Calculated properties

r2SCAN+rVV10 run on SiS4 (I41/amd, no. 141) finished: ρ = 2.03 g/cc, energy relative to the most stable decomposition products = 173 meV atom⁻¹, cohesive energy (E_coh) = 3.70 eV per atom
r²SCAN run on Sc2MgFe (P4/mmm, no. 123) finished: ρ = 3.51 g/cc, energy relative to the most stable decomposition products = 48 meV atom⁻¹, cohesive energy (E_coh) = 3.64 eV per atom, D(E_F) = 0.77 per eV per atom
r²SCAN run on Hf4Sb2H (I4mm, no. 107) finished: ρ = 12.02 g/cc, energy relative to the most stable decomposition products = 29 meV atom⁻¹, cohesive energy (E_coh) = 5.20 eV per atom, D(E_F) = 0.31 per eV per atom
r²SCAN run on NaAuS4O14 (P21/c, no. 14) finished: ρ = 3.22 g/cc, energy relative to the most stable decomposition products = -23 meV atom⁻¹, cohesive energy (E_coh) = 4.05 eV per atom